Task: estimate the r2SCAN result for Mg5SrBa4 in P4/mmm.
Answer: interband ε2 (3 eV) 6.9 and interband ε2 (5 eV) 2.0